monoclinic Na3FeF6 was studied in DFT-PBE, where its total spin moment equals 0.00 μB/formula unit.
Ta2NiC2 (I4/mmm, #139) was studied in DFT-r2SCAN, where its magnetic moment equals 0.00 μB/formula unit.
Within DFT-r2SCAN, URuGa5 (P4/mmm, #123) is found to have a magnetic moment per formula unit of 0.00 μB.
Gd2LuFeO6 (Cmc21, #36) was studied in DFT-r2SCAN, where its magnetic moment equals 9.0 μB/formula unit.
Ca2Hf3O8 (C2/m, #12) was studied in DFT-HSE06, where its magnetic moment equals 0.00 μB per formula unit.
NbIrAl (P-62c, #190) was studied in DFT-r2SCAN, where its magnetic moment equals 0.00 μB/formula unit.
DySI (Pmmn) was studied in DFT (LDA) (remark: not the ground state), where its magnetic moment equals 5.00 μB/formula unit.
Li4SnO4 (C2/m, #12) was studied in DFT-PBEsol, where its magnetic moment equals 0.00 μB/formula unit.